Simulation summary

IrIn₂Sn (Cmcm)
functional: r²SCAN
interband ε2 (3 eV): 19
interband ε2 (5 eV): 9.5

ZrPt₅P (P4/mmm)
functional: r²SCAN
interband ε2 (3 eV): 20
interband ε2 (5 eV): 13

Y₈As₃PS₃ (R3̄m)
functional: r²SCAN
interband ε2 (0.5 eV): 40
interband ε2 (0.75 eV): 18
interband ε2 (1 eV): 17
interband ε2 (1.25 eV): 11
interband ε2 (1.5 eV): 6.9
interband ε2 (2 eV): 3.5

Hf₃Zr₃IrBi₂ (P6̄2m)
functional: r²SCAN
interband ε2 (3 eV): 12
interband ε2 (5 eV): 12